DFT results

Task: estimate the r2SCANh result for 6H-perovskite Ba₃MgSb₂O₉.
Answer: electronic dielectric constant 3.56, lowest optical phonon frequency at Γ 57 cm-1 and maximum phonon frequency ω_max at Γ (with NAC) 783 cm-1

Q: What does HSE06 hybrid DFT give for CrB₂O₆ [Ibam]?
A: The electronic dielectric constant is 3.80, the refraction index is 1.95, the optical anisotropy Δn is 0.382, the normal-incidence reflectance below the band gap is 0.104 and the electronic polarizability volume is 11.0 Å³ per formula unit.

Task: estimate the HSE06 hybrid DFT result for Ba₃Tm₂O₅Cl₂ [I4/mmm].
Answer: electronic dielectric constant 3.48, refraction index 1.87, optical anisotropy Δn 0.011, normal-incidence reflectance below the band gap 0.091 and electronic polarizability volume 25.5 Å³ per formula unit

Q: What does r2SCAN meta-GGA give for cubic perovskite CsCaF3 [Pm-3m]?
A: The electronic dielectric constant is 2.27, the phonon contribution to the static permittivity is 5.84, the refraction index is 1.51, the optical anisotropy Δn is 0.000, the normal-incidence reflectance below the band gap is 0.041 and the electronic polarizability volume is 6.55 Å³ per formula unit.

Q: What does HSE06 hybrid DFT give for MgCrN₂ [P6₃/mmc]?
A: The electronic dielectric constant is 16.6, the refraction index is 4.07, the optical anisotropy Δn is 1.980, the normal-incidence reflectance below the band gap is 0.367 and the electronic polarizability volume is 6.94 Å³ per formula unit.

Q: What does r2SCAN+U and HSE06 give for ZnMnSnO₄ [P4₁22]?
A: The electronic dielectric constant is 3.82, the phonon contribution to the static permittivity is 6.77, the refraction index is 1.96, the optical anisotropy Δn is 0.002, the normal-incidence reflectance below the band gap is 0.105 and the electronic polarizability volume is 9.82 Å³ per formula unit.

Task: estimate the HSE06 hybrid DFT result for Cs₂VF₆ [Cmcm].
Answer: electronic dielectric constant 2.33, refraction index 1.53, optical anisotropy Δn 0.019, normal-incidence reflectance below the band gap 0.043 and electronic polarizability volume 12.1 Å³ per formula unit

Q: What does HSE06 hybrid DFT give for Ba₂VN₃ [Cmce]?
A: The electronic dielectric constant is 6.00, the refraction index is 2.45, the optical anisotropy Δn is 0.114, the normal-incidence reflectance below the band gap is 0.177 and the electronic polarizability volume is 16.5 Å³ per formula unit.

Task: estimate the r2SCAN meta-GGA result for Ag3SiF7 [Cm].
Answer: electronic dielectric constant 2.83, phonon contribution to the static permittivity 6.92, refraction index 1.68, optical anisotropy Δn 0.092, normal-incidence reflectance below the band gap 0.065 and electronic polarizability volume 12.9 Å³ per formula unit

Task: estimate the r2SCAN+U+rVV10 and HSE06 result for NiC₄O₄·4H₂O [C2/c].
Answer: electronic dielectric constant 2.64, phonon contribution to the static permittivity 2.67, refraction index 1.62, optical anisotropy Δn 0.269, normal-incidence reflectance below the band gap 0.057 and electronic polarizability volume 15.8 Å³ per formula unit

Task: estimate the r2SCAN meta-GGA result for KY(NH₂)₄ [C2/c] (remark: has imaginary modes).
Answer: electronic dielectric constant 2.76, refraction index 1.66, optical anisotropy Δn 0.059, normal-incidence reflectance below the band gap 0.062, electronic polarizability volume 13.5 Å³ per formula unit and highest infrared-active longitudinal optical mode frequency 3502 cm-1

Q: What does HSE06 hybrid DFT give for K4HgP2 [R-3m]?
A: The electronic dielectric constant is 4.33, the refraction index is 2.08, the optical anisotropy Δn is 0.429, the normal-incidence reflectance below the band gap is 0.123 and the electronic polarizability volume is 30.7 Å³ per formula unit.